DFT results

With r2SCAN+rVV10, we obtain for BaInSn2Br8 in #10 a cell volume per atom of 35.7 Å3/atom. Calculations on Hg3ZnS2Te2 in #38 with Stillinger-Weber (force field) yield a cell volume per atom of 27.6 Å3/atom.